[r2SCAN+rVV10] P63mc CdS(10-10) on I4/mmm Ca4As2O(101): work of separation = 1.02 J m-2, closest atomic contact across the interface = 2.60 Å, potential step due to the interface dipole = 2.36 eV
[r2SCAN+rVV10] orthorhombic NiB(010) deposited on TaN(11-20) (P-62m): work of separation = 2.27 J m-2, closest atomic contact across the interface = 1.90 Å
[r2SCAN+rVV10] Rh(111) on GaPO4(01−12) (berlinite structure) (remark: this method failed a lab check: a work of adhesion's change between two substrates): work of separation = 1.13 J m-2, work of adhesion (capped at twice the metal surface energy) = 1.13 J m-2, contact angle = 125 deg
[r2SCAN+rVV10] In(101) on Li3PO4(010) (lithiophosphate structure) (remark: this method failed a lab check: a work of adhesion's change between two substrates): work of separation = 0.37 J m-2, work of adhesion (capped at twice the metal surface energy) = 0.37 J m-2, contact angle = 106 deg
[r2SCAN+rVV10] Y(0001) on TaN-ended Ta2N(10−11) (ε-Fe2N structure) (remark: this method failed its lab check): work of separation = 2.99 J m-2, work of adhesion (capped at twice the metal surface energy) = 2.42 J m-2, contact angle = 0 deg
[r2SCAN+rVV10] cubic LaRu2(100) deposited on cubic ScAl3(100): work of separation = 3.72 J m-2, closest atomic contact across the interface = 2.41 Å, work function of the film minus that of the substrate = -0.70 eV
[r2SCAN+rVV10] cubic PbS(100) deposited on cubic CsPbBr3(100): work of separation = 0.503 J m-2, closest atomic contact across the interface = 2.95 Å, potential step due to the interface dipole = -0.456 eV
[r2SCAN+rVV10] hexagonal LaSeF(0001) deposited on hexagonal MoTe2(0001): work of separation = 0.195 J m-2, closest atomic contact across the interface = 2.98 Å, potential step due to the interface dipole = 0.0204 eV
[r2SCAN+rVV10] cubic GeTe(110) deposited on tetragonal BaTe2(101): work of separation = 0.75 J m-2, closest atomic contact across the interface = 2.71 Å, potential step due to the interface dipole = 0.41 eV
[r2SCAN+rVV10] cubic Ge(100) deposited on tetragonal HgCdTe2(001) [zincblende (100)]: work of separation = 0.73 J m-2, closest atomic contact across the interface = 2.54 Å, potential step due to the interface dipole = 0.17 eV
[r2SCAN+rVV10] Be(0001) on AlN(11−20) (wurtzite structure) (remark: this method failed its lab check): work of separation = 1.87 J m-2, work of adhesion (capped at twice the metal surface energy) = 1.87 J m-2, contact angle = 94 deg
[r2SCAN+rVV10] tetragonal RuIn3(001) deposited on cubic SrO(100), coincidence cell 2: work of separation = 0.838 J m-2, closest atomic contact across the interface = 2.28 Å, potential step due to the interface dipole = 2.04 eV
[r2SCAN+rVV10] orthorhombic HfSi2(010) deposited on monoclinic Lu2WO6(001), coincidence cell 3 (remark: this method failed a lab check: work of separation): work of separation = 2.10 J m-2
[r2SCAN+rVV10] RuAl(110) on O-ended PtCoO2(01−11) (delafossite structure) (remark: this method failed its lab check): work of separation = 3.03 J m-2, work of adhesion (capped at twice the metal surface energy) = 3.03 J m-2, contact angle = 83 deg
[r2SCAN+rVV10] cubic Pt(100) deposited on hexagonal YGa2(10-11), coincidence cell 4: work of separation = 4.49 J m-2, closest atomic contact across the interface = 2.40 Å, work function of the film minus that of the substrate = 1.69 eV
[r2SCAN+rVV10] cubic CoSi2(110) deposited on cubic Cu(100), coincidence cell 3: work of separation = 3.33 J m-2, closest atomic contact across the interface = 2.28 Å, work function of the film minus that of the substrate = 0.524 eV
[r2SCAN+rVV10] Pnma SrZrO3(001) on Fm-3m Rb2O(110): work of separation = 0.94 J m-2, closest atomic contact across the interface = 1.97 Å, potential step due to the interface dipole = 2.12 eV
[r2SCAN+rVV10] hexagonal GaS(0001) deposited on trigonal La2O2S(0001): work of separation = 0.301 J m-2, closest atomic contact across the interface = 3.15 Å, potential step due to the interface dipole = -0.0174 eV
[r2SCAN+rVV10] rhombohedral La2GeI2(0001) deposited on orthorhombic Sc2S3(001): work of separation = 0.263 J m-2, closest atomic contact across the interface = 3.46 Å, potential step due to the interface dipole = -0.382 eV
[r2SCAN+rVV10] orthorhombic Co2Si(001) deposited on orthorhombic Te2SO7(110) (remark: this method failed a lab check: work of separation): work of separation = 1.25 J m-2
[r2SCAN+rVV10] cubic Bi2Ru2O7(111) deposited on cubic Rh(111): work of separation = 2.49 J m-2, closest atomic contact across the interface = 2.03 Å, work function of the film minus that of the substrate = -1.39 eV
[r2SCAN+rVV10] orthorhombic Ta3S2(010) deposited on cubic HfPdSn(110) (remark: this method failed a lab check: work of separation): work of separation = 1.19 J m-2
[r2SCAN+rVV10] hexagonal ZnO(10-10) deposited on tetragonal SrAu2O4(100): work of separation = 1.53 J m-2, closest atomic contact across the interface = 1.93 Å, potential step due to the interface dipole = -0.105 eV
[r2SCAN+rVV10] orthorhombic GdScO3(100) deposited on orthorhombic NaMgF3(001): work of separation = 2.19 J m-2, closest atomic contact across the interface = 1.99 Å, potential step due to the interface dipole = 0.52 eV